Computed values

Task: estimate the r2SCAN+rVV10 shifted to the HSE06 gap result for BaPaTaS6 in P-31c, no. 163.
Answer: ordinary refractive index at 589 nm 3.02 and refractive index for 589 nm light polarised parallel to the c-axis 2.73

Task: estimate the r2SCAN shifted to the HSE06 gap result for CaTbCuSe2S in Cmcm.
Answer: a-axis refractive index at 589 nm 2.87, RI at 589 nm (along b) 2.82 and refractive index for 589 nm light polarised parallel to the c-axis 2.81